Simulation summary

## cubic InHgNi2 (Fm-3m, cubic)
a learned potential, at 300 K with vibrations, on a structure that the potential relaxed and DFT didn't results
volume at 300 K from a machine-learned potential including vibrational effects: 15.09 Å^3/atom

## AlIrTa2O8 (Imm2)
a learned potential, at 300 K with vibrations, on a structure that the potential relaxed and DFT didn't results
volume at 300 K from a machine-learned potential including vibrational effects: 10.78 Å^3/atom

## orthorhombic PdLaGe (Imm2, orthorhombic)
a learned potential, at 300 K with vibrations, on a structure that the potential relaxed and DFT didn't results
volume at 300 K from a machine-learned potential including vibrational effects: 21.54 Å^3/atom

## orthorhombic NiVP (Pnma, orthorhombic)
a learned potential, at 300 K with vibrations, on a structure that the potential relaxed and DFT didn't results
volume at 300 K from a machine-learned potential including vibrational effects: 11.67 Å^3/atom

## orthorhombic Pd3La2Ge4 (Cmcm, orthorhombic)
a learned potential, at 300 K with vibrations, on a structure that the potential relaxed and DFT didn't results
volume at 300 K from a machine-learned potential including vibrational effects: 19.91 Å^3/atom

## tetragonal Co4LaB4 (P42/n, tetragonal)
a learned potential, at 300 K with vibrations, on a structure that the potential relaxed and DFT didn't results
volume at 300 K from a machine-learned potential including vibrational effects: 10.71 Å^3/atom

## Li4MnZr2Br12 (Cmmm)
a learned potential, at 300 K with vibrations, on a structure that the potential relaxed and DFT didn't results
volume at 300 K from a machine-learned potential including vibrational effects: 25.80 Å^3/atom

## Ca2MgRh5Si2 (P4/mbm)
a learned potential, at 300 K with vibrations, on a structure that the potential relaxed and DFT didn't results
volume at 300 K from a machine-learned potential including vibrational effects: 16.24 Å^3/atom

## tetragonal Zn12Mg (I4/mmm, tetragonal)
a learned potential, at 300 K with vibrations, on a structure that the potential relaxed and DFT didn't results
volume at 300 K from a machine-learned potential including vibrational effects: 15.94 Å^3/atom